tetragonal ZrCoNiSi₂ [I-4m2, No. 119] / r²SCAN / a-axis length: 3.760 Å / lattice parameter c: 9.590 Å / crystal density: 6.491 g/cm³ / mean nearest-neighbour distance: 2.377 Å / minimum distance from Ni to its nearest neighbors: 2.244 Å / maximum distance from Ni to its first-shell neighbors: 2.244 Å
cubic YVRu₂(310) surface [Fm-3m, No. 225] / r²SCAN / E_vac − EF: 3.25 eV
tetragonal zinc aluminum selenide (ZnAl₂Se₄) [I-42m, No. 121] / PBEsol / formation energy: -0.79 eV/atom
tinaksite (K₂NaCa₂TiSi₇O₁₉(OH)) / HSE06 / computed minimum direct band gap: 5.36 eV / computed band gap with SOC: 5.36 eV
rhombohedral Ca₂ScNbO₆ [R-3, No. 148], cell parameters taken from Sr₂ScNbO₆ / LDA / computed band gap Eg: 3.21 eV
hexagonal BaZn₃ScGaO₇ [P6₃mc, No. 186] / r²SCAN / n(Ba 5p) per atom summed over filled states: 5.9 / centroid of the occupied Ba 5p PDOS (E_VBM = 0): -11.53 eV / n(Zn 3d) per atom summed over filled states: 9.9 / centroid of the occupied Zn 3d PDOS (E_VBM = 0): -4.44 eV / n(Sc 3d) per atom summed over filled states: 1.2 / centroid of the occupied Sc 3d PDOS (E_VBM = 0): -2.69 eV
monoclinic silver carbonate / r²SCAN / root-mean-square displacement of silver atoms along a at 298 K: 0.180 Å / r.m.s. amplitude of vibration of silver parallel to the b axis at 298 K: 0.127 Å / u_rms of Ag along c at 298 K: 0.137 Å / root-mean-square displacement of carbon atoms along a at 298 K: 0.120 Å / r.m.s. amplitude of vibration of carbon parallel to the b axis at 298 K: 0.100 Å / u_rms of C along c at 298 K: 0.115 Å
I-42d ZnSnP₂ (110)/P-4m2 Ga₂AsP (100) [zincblende (110)] heterojunction / HSE06 (remark: not checked against measurements) / valence band lineup (ZnSnP₂ measured from Ga₂AsP): -0.13 eV / conduction band lineup (ZnSnP₂ measured from Ga₂AsP): -0.18 eV
trigonal cerium oxyselenide (Ce₂O₂Se) [P-3m1, No. 164] / AM05+U / DOS within ~0.2 eV of EF: 2.364 states/eV per atom / DOS spin polarization near EF: 91.17 % / maximum site-projected spin moment: 0.868 Bohr magnetons
K3CdCl5 [I4/mcm] / r²SCAN+rVV10 / conduction-band effective mass: 0.57 m_0
tetragonal Ga₂GeTe [I-42d, No. 122], Si_Ga center / r²SCAN+rVV10 with HSE06 band edges / (+/-) charge transition level above the VBM: 1.03 eV / (+/-) charge transition level below the CBM: 0.10 eV
tetragonal ScMnRuGe₂ [I-4m2, No. 119] / OFR2 / DOS within ~0.2 eV of EF: 0.342 states/eV per atom / DOS spin polarization near EF: 30.55 % / maximum site-projected spin moment: 2.880 Bohr magnetons